Calculated properties

1. In (P63/mmc, #194): r²SCAN In-5s N(E_F) per eV per In atom 0.13, In-5p N(E_F) per eV per In atom 0.26